Simulation summary

1. orthorhombic Mg-La-Au-Ag compound Mg4La2AuAg in Amm2, Amm2 order with 44% unlike pairs: WC (remark: doubtful: it includes the strain energy of another functional's geometry) E − E(Amm2 order, 67% unlike pairs) -1.054 meV/atom